D022 NbAl3 (I4/mmm) by LDA -> volume of the unit cell (8 atoms) 122.9 Å³, volume per atom 15.36 Å³
ScIr2Co (#123) by PBEsol -> volume of the unit cell (Z = 1) 55.80 Å³